Calculated properties

Q: What does SG4 give for Ge1 Ni2 Si1 Y2 (P-6m2, #187)?
A: The cell volume V (6 atoms) is 104.8 Å³.

Q: What does r²SCAN give for Br4 Cs2 I2 Tc1 (I4/mmm, #139)?
A: The cell volume V is 663.5 Å³ and the number of atoms in the cell is 18.